Computed values

tetragonal La2CoAgC (P4/mmm) / r2SCAN / electrons per atom (filled shells, Ag 4d) 9.7 / band centre from the Fermi level (filled shells, Ag 4d) -5.25 eV / electrons per atom (filled shells, C 2p) 3.3 / band centre from the Fermi level (filled shells, C 2p) -3.00 eV
orthorhombic Zr3MoW2Si3 (Amm2) / r2SCAN+D3(BJ) / density of states within about 0.2 eV of the Fermi level 0.947 states/eV per atom
MgZn3O4 (P-4m2), on the lattice of CdZn3O4 / PBEsol / lowest optical phonon at the zone centre (negative if imaginary) 106.1 cm⁻¹
triclinic CoSiF6·6H2O (P-1) / r2SCAN+U+rVV10 / energy of formation -1.72 eV per atom